DFT results

| formula | symmetry | functional | result |
|---|---|---|---|
| hexagonal gadolinium trichloride | - | DFT-PBE | unit cell volume 201.9 Å³; number of formula units Z 2 |
| InPd | Pm-3m, cubic | DFT-PBEsol | unit cell volume 34.27 Å³; number of formula units Z 1 |
| TiGeBr6 | R3, rhombohedral | HSE06+D3 | unit cell volume (hexagonal axes, Z = 3) 676.3 Å³; volume per atom 28.18 Å³ |
| zincblende cadmium(II) selenide | - | BLYP | unit cell volume (8 atoms) 249.5 Å³; volume per atom 31.18 Å³ |
| InAgPdNi | Pmmm, orthorhombic | MACE-MPA-0 (machine-learned potential) | unit cell volume (4 atoms) 64.20 Å³; volume per atom 16.05 Å³ |
| Hf4Sn3Te3S8 | P3 | r2SCAN+rVV10 | unit cell volume (18 atoms) 518.4 Å³; volume per atom 28.80 Å³ |
| Zn2HgS3 | Imm2, orthorhombic | DFT-r2SCAN | unit cell volume 257.7 Å³; number of formula units Z 2; volume per atom 21.48 Å³ |
| NaBe4P3 | Amm2 | r2SCAN+rVV10 | unit cell volume (Z = 2) 237.8 Å³ |
| Sn2SiF8 | C2/m, monoclinic | r2SCAN+rVV10 | unit cell volume (Z = 2) 331.5 Å³; volume per atom 15.07 Å³ |
| GeNbTe6 | Pm, monoclinic | r2SCAN+D4 | unit cell volume 231.1 Å³; number of atoms in the cell 8 |
| ordered Si0.5Ge2.5N4 | Pm, monoclinic | DFT-PBEsol | unit cell volume 168.3 Å³; number of atoms in the cell 14; volume per atom 12.02 Å³ |
| GaV2 | P4/nmm, tetragonal | DFT-r2SCAN | unit cell volume 86.82 Å³; number of formula units Z 2 |